{"compound": "CaSc2Pd9", "space_group": "R-3m", "method": "DFT (r2SCAN)", "nearest neighbours (Pd–Pd) [Å]": 2.59, "nearest neighbours (Sc–Pd) [Å]": 2.98, "nearest neighbours (Ca–Pd) [Å]": 3.04}
{"compound": "Ti2CrPt", "space_group": "P4/mmm", "method": "DFT (r2SCAN)", "magnetisation [T]": 0.080, "spin polarisation at Fermi level [%]": -51}
{"compound": "tetragonal strontium nickel molybdate", "method": "r2SCAN+U", "shear modulus [GPa]": 61, "Young's modulus [GPa]": 160}
{"compound": "ZrPtS3Te", "space_group": "P3m1", "method": "r2SCAN+rVV10", "lowest optical phonon at the zone centre (negative if imaginary) [cm⁻¹]": 23.37}
{"compound": "Ba2ZnSe2F2", "space_group": "P-4m2", "method": "DFT (r2SCAN)", "largest shear thickness coupling k2 [%]": 0.0, "largest clamped film e31f [C/m²]": 0.04, "largest harvesting figure [GPa]": 0.01}
{"compound": "Ni2AuZn", "space_group": "I4/mmm", "system": "-0.75% biaxial strain in the (001) plane", "method": "PBEsol+DMFT", "largest lasting moment of a d shell in the paramagnet [μB]": 0.189, "largest instantaneous moment of a d shell [μB]": 0.968, "mass enhancement of the quasiparticles": 1.828}
{"compound": "Cd2SnGeAs4", "space_group": "I-4", "method": "PET-MAD-S 1.6 (machine-learned potential)", "energy of formation [eV per atom]": -0.2}
{"compound": "layered LiRhO2", "space_group": "R-3m", "method": "DFT (r2SCAN)", "energy above hull [meV/atom]": 0.0, "cohesive energy [eV/atom]": 4.60, "density [g/cm³]": 6.27}
{"compound": "P4/nmm BiOCl(001) on P4/nmm BiOI(001), fit 2", "method": "r2SCAN+rVV10 with HSE06 band edges", "valence offset (film less substrate) [eV]": -1.32, "conduction offset (film less substrate) [eV]": 0.0367}
{"compound": "K2Zn(H2P2O7)2·2H2O", "space_group": "P-1", "system": "conduction electrons", "method": "HSE06 with spin–orbit coupling", "Seebeck coefficient at 900 K (doping 1e+18 per cm³) [μV/K]": -551, "Seebeck coefficient at 900 K (doping 1e+19 per cm³) [μV/K]": -354, "Seebeck coefficient at 900 K (doping 1e+20 per cm³) [μV/K]": -169}
{"compound": "La2AlGe3", "space_group": "Pmm2", "method": "DFT (r2SCAN)", "volume [Å³ per atom]": 24}
{"compound": "CaPbI4", "space_group": "C2/m", "method": "r2SCAN+rVV10", "energy above hull [meV/atom]": 1, "cohesive energy [eV/atom]": 3.15, "density [g/cm³]": 5.05, "formation energy with spin-orbit coupling [eV/atom]": -1.236}
{"compound": "BaPtZnGa2", "space_group": "I-4m2", "method": "PET-OMat-S (machine-learned potential)", "energy of formation [eV per atom]": -0.5}
{"compound": "Ca3Cu4Si4", "space_group": "Immm", "method": "DFT (r2SCAN)", "absorption of a small sphere in water (400 to 700 nm) [μm²/μm³]": 26, "absorption of a small sphere in water (700 to 1350 nm) [μm²/μm³]": 9.2}
{"compound": "HfRhCuIn", "space_group": "F-43m", "method": "DFT (r2SCAN)", "absorption of a small sphere in water (400 to 700 nm) [μm²/μm³]": 14, "absorption of a small sphere in water (700 to 1350 nm) [μm²/μm³]": 5.9}
{"compound": "Nb14PtSn", "space_group": "Cmmm", "method": "DFT (r2SCAN)", "mean Bader charge (Nb) [e]": 0.19, "mean Bader charge (Pt) [e]": -1.75, "mean Bader charge (Sn) [e]": -0.85}